Computed values

Compound; Space group; Method; Result
orthorhombic Tm₄Ni₁₃C₄; Cmmm; r2SCAN meta-GGA; "modulus of rigidity 74.1 GPa; tensile modulus 195 GPa; transverse contraction ratio 0.32; crystal density 9.50 g/cm³; bulk modulus 178 GPa; elastic anisotropy index Aᵁ 0.20"
tetragonal Y₃Pt₂Zn; P4/mmm; r2SCAN meta-GGA; "CIELAB lightness L* 76; CIE 1976 a* coordinate 1; CIELAB yellow-blue coordinate b* 17; C* 17"